Computed values

CaGeO2(OH)2 (Cc); r²SCAN with spin–orbit coupling; valence-band spin splitting 3 meV; conduction-band spin splitting 0.00 meV
CaB5O8(OH)·H2O (P21/c), beryllium on the boron site (BeB), site 4e at 0.09 0.15 0.55, in the growth that favours it most; r²SCAN+rVV10 with HSE06 band edges (remark: further charges may be stable); defect formation energy at mid-gap 0.42 eV
GdTa3O9 (P21/m); r²SCAN; elastic shear modulus 92.8 GPa; E 230 GPa; negative ratio of transverse to axial strain 0.24; mass per unit volume 8.58 g cm⁻³; inverse volume compressibility 147 GPa; universal anisotropy factor AU 0.74
CuAu-type In0.5Ga0.5As, temperature: 300, mass of: Ga, mass: 114.8; Boltzmann equation in r²SCAN+rVV10, with Ga's mass set to 114.8; orientation-averaged phonon thermal conductivity at 300 K from the Boltzmann transport equation using r²SCAN and a modified mass for one element 25.27 W/m-K; phonon thermal conductivity κph in the highest-κ direction at 300 K, from the Boltzmann equation with r2SCAN and a modified mass for one element 25.77 W/m-K; r2SCAN BTE phonon thermal conductivity κph in the direction of poorest heat conduction at 300 K, with one element assigned a different mass 24.27 W/m-K; lattice thermal conductivity anisotropy κ_max/κ_min at 300 K with one element's mass changed (BTE, r2SCAN) 1.06; κ_lat (avg., isotopically pure, 300 K, r2SCAN-BTE, mass of one element modified) 25.54 W/m-K; mean phonon Γ/ω at 300 K (r2SCAN BTE, atomic mass of one species altered) 0.90 %
ordered Ba0.5Ca0.5PdIn (P-3m1); r²SCAN; R at λ = 450 nm 46 %; R at λ = 550 nm 58 %; R at λ = 633 nm 65 %; R at λ = 650 nm 66 %
RbY3Pt8 (R3m); r²SCAN; elastic shear modulus 57 GPa; E 153 GPa
LaCr2CmO6 (Pmc21); r²SCAN+U; average QTAIM charge of La 2.14 e; average QTAIM charge of Cr 1.85 e; mean net Bader charge per curium atom 2.12 e; average QTAIM charge of O -1.33 e
Ta4VSi3 (I4/mcm); r²SCAN; absorptive part of the interband relative permittivity at 3 eV 16; absorptive part of the interband relative permittivity at 5 eV 12
SrPt2Sb2 (C2/m); r²SCAN; E_form -0.80 eV atom⁻¹
Mg2InNbO6 (R3); r²SCAN shifted to the HSE06 gap; no(589 nm) 2.06; refractive index for 589 nm light polarised parallel to the c-axis 2.00
GeSe2O8 (C2/m); r²SCAN+D3(BJ); mass per unit volume 3.914 g cm⁻³; average nearest-neighbor distance 1.673 Å; c 4.654 Å; conventional unit-cell parameter β 98.75 °; average nearest-neighbor distance around Se (CN = 4) 1.667 Å
Fm-3m SrF2(110) on Fm-3m CaS(100); r²SCAN+rVV10; work of separation 0.86 J/m2; shortest nearest-neighbor distance across the interface 2.43 Å; interfacial dipole -1.87 eV
Fe2NiZnN (Cmmm); r²SCAN; magnetic moment 0.00 μ_B/atom
Mo on an InGaAs2 (001) substrate; r²SCAN with HSE06 band edges (remark: this method failed a lab check: a barrier's change between two contacts on one III–V crystal; this method failed a lab check: a barrier's change between two nitrides or other such compounds on Si or Ge); φBn 0.03 eV; φBp 0.49 eV
NiSc2TiO6 (R3); r²SCAN+U; largest spin magnetic moment in an atom-centered sphere 1.69 μ_B
Zn2NiWO6 (P21/c); r²SCAN+U; energy above the convex hull 87 meV/atom; mass per unit volume 7.62 g cm⁻³
KNdO2 (R-3m); r²SCAN; largest single-site spin moment (m_max) 2.677 μ_B
PbZrCl6 (C2/m); r²SCAN+rVV10; energy above the convex hull 30 meV/atom; atomisation energy per atom 3.99 eV atom⁻¹; mass per unit volume 3.72 g cm⁻³; formation energy E_f calculated with spin–orbit coupling (SOC) -1.830 eV atom⁻¹
SnSbSe (C2/m), (100) surface; r²SCAN+rVV10; specific surface energy 0.20 J/m2
ZnSnAsSb (R3m); revTPSS; DOS near EF (about ±0.2 eV) 0.041 states/eV per atom
Rb2Zn3PuF12 (R-3m); HSE06; theoretical E_gap 3.36 eV
c-Si, zinc–germanium complex (ZnSi–GeSi); HSE06; complex binding energy (Fermi level at the valence band maximum, positive if bound) 0.12 eV; complex binding energy (Fermi level in the middle of the gap, positive if bound) 0.10 eV; complex binding energy (Fermi level at the conduction band minimum, positive if bound) 0.06 eV; complex binding energy (neutral pair from neutral constituents, positive if bound) 0.10 eV
Na5TaO5 (C2/c); r²SCAN; vibrational free energy at 50 K 56 meV/atom; vibrational free energy at 100 K 54 meV/atom; vibrational free energy at 200 K 43 meV/atom; vibrational free energy at 298 K 24 meV/atom; vibrational free energy at 600 K -73 meV/atom; vibrational free energy at 1000 K -259 meV/atom
ordered Cd0.5Zn0.5Te0.5S0.5 (Cc); Boltzmann equation in r²SCAN; off-diagonal fraction κOD/κL at 300 K (BTE, r2SCAN) 1.09 %; κph anisotropy ratio (max/min, 300 K, r2SCAN-BTE) 1.10; minimum over directions of the lattice thermal conductivity κl at 300 K from r2SCAN Boltzmann transport 5.91 W/m-K; ⟨Γ/ω⟩ (phonon BTE, r2SCAN, 300 K) 1.11 %; r2SCAN direction-averaged lattice thermal conductivity κL at 300 K 6.2 W/m-K